{"formula": "CeEuO2Br2", "sg": "P4mm", "xc": "HSE06", "computed Eg [eV]": 0.36}
{"formula": "Cs2SiAsP", "sg": "Ima2", "xc": "PBEsol+D3(BJ)", "conduction-band effective mass [m_0]": 0.55}
{"formula": "ScNiB₄", "sg": "I4/mmm, No. 139", "xc": "r2SCAN", "color coordinate L*": 75, "redness (a*)": 1, "b* value": 4, "C* (CIELAB color)": 4}
{"formula": "MoO(PO₄)", "sg": "P1̄, No. 2", "xc": "r²SCAN+U shifted to the HSE06 gap", "n(0)": 1.97, "clamped-ion dielectric permittivity ε(∞)": 3.87, "n(589 nm)": 2.04, "long-wavelength Δn": 0.173, "optical birefringence at 589 nm": 0.185, "E_onset (direct absorption, α = 1/μm) [eV]": 2.71}
{"formula": "Ni₅RhGe₂", "sg": "Pbam, No. 55", "xc": "r2SCAN", "number of electrons in occupied 4p states per Ge atom": 2.9, "centroid of the occupied Ge 4p PDOS (EF = 0) [eV]": -4.95}
{"formula": "CsTmS2", "sg": "R-3m", "xc": "r²SCAN+rVV10", "max. phonon frequency [cm-1]": 298, "maximum longitudinal phonon frequency at the Gamma point [cm-1]": 298, "phonon band center [cm-1]": 156, "equivalent Debye temperature for the first phonon frequency moment [K]": 299, "maximum phonon gap [cm-1]": 38, "zero-point energy [meV per atom]": 29.0}
{"formula": "BiIn₂SnTe₄", "sg": "P2/m, No. 10", "xc": "r²SCAN+rVV10", "tellurium 5s density of states at the Fermi energy per eV per tellurium atom": 0.026, "tellurium 5p density of states at the Fermi energy per eV per tellurium atom": 0.30}
{"formula": "kieserite (MgSO₄·H₂O)", "xc": "r2SCAN", "electron DOS effective mass [m_0]": 0.51, "effective density of states in the conduction band at 300 K [cm^-3]": 9.1e+18, "energy difference between the first and second conduction bands [eV]": 2.55, "hole effective mass [m_0]": 6.6, "hole DOS effective mass [m_0]": 6.1, "effective density of states in the valence band at 300 K [cm^-3]": 3.8e+20}